NaBaP (P-62m, hexagonal) | r2SCAN + SOC | undoped Seebeck coefficient with scattering by density of states (900 K): -366 μV/K
Sc<sub>6</sub>Ru<sub>5</sub>Ga (Immm, orthorhombic) | r²SCAN | states at the Fermi level: 0.36 per eV per atom
Ti<sub>3</sub>Ru<sub>2</sub>In<sub>3</sub> (P-62m, hexagonal) | MACE-MPA-0 (machine-learned potential) | volume: 17.6 Å³/atom
μ-Nb<sub>6</sub>Co<sub>7</sub> | r²SCAN | electrons per atom (filled shells, Nb 4d): 4.3 | band centre from the Fermi level (filled shells, Nb 4d): -2.33 eV | electrons per atom (filled shells, Co 3d): 7.7 | band centre from the Fermi level (filled shells, Co 3d): -2.61 eV
Hf<sub>6</sub>IrCo (I4/mmm, tetragonal) | r²SCAN | formation energy: -0.32 eV/atom
CaSe(100) (Fm-3m)/CdBr<sub>2</sub>(0001) (P6<sub>3</sub>mc) [4H polytype] heterojunction | r2SCAN+rVV10 with HSE06 band edges | valence offset (film less substrate): 3.00 eV | conduction offset (film less substrate): 1.96 eV
Zr<sub>4</sub>RuIr<sub>3</sub> (I4/mmm, tetragonal) | r²SCAN | interband ε2 (3 eV): 15 | interband ε2 (5 eV): 12
BiZn<sub>2</sub>VO<sub>6</sub> (P-1, triclinic), T = 300 K | r²SCAN | median free path (heat carriers): 16 nm | median speed (heat carriers): 2.1 km/s | median lifetime (heat carriers): 7.2 ps
VCr<sub>4</sub>Al (F-43m, cubic) | r²SCAN | formation energy: 0.14 eV/atom
HgCd<sub>2</sub>Te<sub>3</sub> (Cc, monoclinic), free holes | HSE06 + SOC | highest power factor over relaxation time (300 K): 5.3 ×10¹⁰ W/(m K² s) | highest power factor over relaxation time (600 K): 15 ×10¹⁰ W/(m K² s) | highest power factor over relaxation time (900 K): 28 ×10¹⁰ W/(m K² s)
ScPo (P63/mmc) | GGA-PBEsol (remark: doubtful: it relaxed to a cell whose proportions differ from the given one's by over 8%) | lowest optical phonon at the zone centre (negative if imaginary): 88.76 cm⁻¹
La<sub>15</sub>MoO<sub>16</sub>Se<sub>4</sub>S<sub>8</sub> (Pmm2, orthorhombic) | r2SCANh | calculated band gap: 1.88 eV
AsSe<sub>2</sub> (P2<sub>1</sub>, monoclinic) | DD-RSH-CAM with spin-orbit coupling | calculated band gap: 1.38 eV
Sc<sub>4</sub>P<sub>3</sub>S (Cmmm, orthorhombic), (100) plane strained biaxially by +1.6%, remaining dimensions unchanged | LDA | density of states within about 0.2 eV of the Fermi level: 0.219 states/eV per atom | energy relative to the unstrained cell: 7.322 meV/atom | mean in-plane stress, positive in tension: 4.044 GPa
Ge/Zn<sub>0.875</sub>Cd<sub>0.125</sub>S<sub>0.1875</sub>Se<sub>0.8125</sub> heterojunction grown on Ge(110) | HSE06 + SOC (remark: this method failed a lab check: barrier for electrons) | electron barrier from the first layer into the second: -0.027 eV
Sc<sub>2</sub>Nb (C2/m, monoclinic), (20-1) slab, top layer Sc, then Sc and Nb | r²SCAN | tensile surface stress averaged over directions: 0.9 N/m
1T-TiS2 (P-3m1), +2% uniaxial strain along [11-20] | GFN1-xTB (tight binding) (remark: doubtful: it relaxed to a cell whose proportions differ from the given one's by over 8%) | lowest optical phonon at the zone centre (negative if imaginary): 220.0 cm⁻¹
L12 Pd3Sn (Pm-3m), -2% biaxial strain in the (001) plane | r²SCAN | calculated band gap: 0.00 eV
C<sub>12</sub>H<sub>4</sub>CoS<sub>12</sub> (P-1, triclinic) | r2SCAN+rVV10 | band centre from the Fermi level (filled shells, S 3p): -4.99 eV
InAl<sub>2</sub>B<sub>2</sub>As<sub>5</sub> (P1, triclinic), neutral B monovacancy (site 2 of 2), calculated in a cell of 30 atoms | r²SCAN | mean outward shift of the defect site's first shell of neighbours: -0.254 Å | largest shift of a host atom: 1.748 Å
Mn<sub>3</sub>NiIr<sub>4</sub> (Pmmm, orthorhombic) | r²SCAN | colour CIELAB (L*): 84 | colour CIELAB (a*): -1 | colour CIELAB (b*): -3 | colour CIELAB (C*): 3
Sc<sub>5</sub>AsTe<sub>5</sub> (C2/m, monoclinic) | r²SCAN | net magnetic moment: 0.00 μB/atom
film of Zr<sub>3</sub>Te(110) (I-4) on Lu<sub>2</sub>O<sub>3</sub>(110) (Ia-3) | r2SCAN+rVV10 (remark: this method failed a lab check: work of separation) | work of separation: 2.14 J/m²
ZrTi<sub>2</sub>In<sub>5</sub> (I4/mmm, tetragonal) | r²SCAN | field gradient Vzz (Zr): 0.97 ×10²¹ V/m² | field gradient's asymmetry (Zr): 0.00 | quadrupole coupling size (Zr): 4.12 MHz | highest NQR line (Zr): 1.24 MHz | field gradient Vzz (Ti): 3.32 ×10²¹ V/m² | field gradient's asymmetry (Ti): 0.00
C2H7ClN4O4S (P-1) | r2SCAN+rVV10 | gap slope with pressure: -60.3 meV/GPa | calculated gap slope with log volume: 0.86 eV | calculated least direct gap slope with log volume: 0.78 eV | hydrostatic bulk modulus: 14.3 GPa
K<sub>6</sub>MnS<sub>4</sub> (P6<sub>3</sub>mc, hexagonal) | r2SCAN+rVV10 | highest phonon frequency: 293 cm-1 | highest longitudinal phonon frequency at gamma: 293 cm-1 | mean phonon frequency: 146 cm-1 | Debye temperature of the mean phonon frequency: 280 K | widest phonon gap: 35 cm-1 | zero point energy: 27.1 meV/atom
HfAs<sub>8</sub>O<sub>18</sub> (C2/c, monoclinic) | r²SCAN | hole mass (at 20° from c): 1.6 m_e | hole mass (at 20° from the normal to the bc plane): 2.5 m_e | hole mass (along b): 3.7 m_e
Na<sub>4</sub>FeAl<sub>3</sub>O<sub>8</sub> (P1, triclinic) | r2SCAN+U | electron density of states mass: 16 m_e | effective density of conduction states at 300 K: 1.5e+21 per cm³ | distance to the next conduction band of its spin: 0.01 eV | distance to the conduction bottom of the other spin: 0.33 eV | hole mass: 17 m_e | hole density of states mass: 13 m_e
MgBe<sub>5</sub>S<sub>2</sub>Te<sub>4</sub> (P3m1, trigonal) | MACE-MPA-0 (machine-learned potential) | lowest optical phonon at the zone centre (negative if imaginary): 26.23 cm⁻¹
ZnBe<sub>3</sub>Se<sub>4</sub> (P-43m, cubic), n-type carriers | r2SCAN + SOC | Seebeck coefficient at 300 K (doping 1e+18 per cm³): -494 μV/K | Seebeck coefficient at 300 K (doping 1e+19 per cm³): -298 μV/K | Seebeck coefficient at 300 K (doping 1e+20 per cm³): -122 μV/K | Seebeck coefficient at 300 K (doping 1e+21 per cm³): -31 μV/K
barium hexachloroplatinate (C2/c, monoclinic), K dopant on a Ba site, in equilibrium with the competing phases the host would decompose into | r2SCAN+rVV10 with HSE06 band edges (remark: further charges may be stable) | formation energy with Fermi level at valence band top (charge 0): 1.62 eV | formation energy with Fermi level at valence band top (charge -1): 2.60 eV
Cs<sub>2</sub>NaIrF<sub>6</sub> (Fm-3m, cubic) | r²SCAN | electrons per atom (filled shells, Cs 5p): 5.9 | band centre from the valence band top (filled shells, Cs 5p): -7.26 eV | electrons per atom (filled shells, Ir 5d): 7.0 | band centre from the valence band top (filled shells, Ir 5d): -1.75 eV | electrons per atom (filled shells, F 2p): 5.7 | band centre from the valence band top (filled shells, F 2p): -4.64 eV